DFT results

At the r2SCAN+U+rVV10 level, CaMnIn2Cl6 [R-3] shows an energy above hull of 27 meV/atom and a density of 3.33 g/cm³.
According to r²SCAN, tetragonal Ho2ReO5 [I4/m, #87] (remark: 4f levels left out) has an energy above hull of 19 meV/atom, a density of 9.63 g/cm³ and a formation energy with spin-orbit coupling of -3.091 eV/atom.